Compound	Space group	System	Functional	Remark	Result
trigonal Mg2SeS	P3m1	Se antisite on the S site	r2SCAN with HSE06 band edges	Its formation energy is below zero at every Fermi level, so either the crystal takes up this defect in bulk, or a competing phase that would limit it isn't listed	emission width at 300 K (electron capture at charge +1) 0.65 eV
rhombohedral TiSrO3	R-3c	Co substitutional on Ti	r2SCAN with HSE06 band edges	further charges may be stable; By its imaginary polar vibration the perfect crystal would distort at 0 K, and these numbers are for the undistorted form	emission width at 300 K (electron capture at charge 0) 0.58 eV